formula & space group & system & method & cutoff frequency for 50% of the phonon heat transport in 100 nm grains [1/cm] & cutoff frequency for 90% of the phonon heat transport in 100 nm grains [1/cm] \\
\hline
Zn$_{3}$N$_{2}$ & Ia$\bar{3}$ & evaluated at temperature T = 300 K & r2SCAN meta-GGA & 57 & 161 \\
P$_{2}$Se & P2$_{1}$/m & evaluated at temperature T = 600 K & r2SCAN+rVV10 & 86 & 208 \\
Tl$_{2}$Au$_{4}$S$_{3}$ & Pmmn & evaluated at temperature T = 300 K & r2SCAN meta-GGA & 27 & 153 \\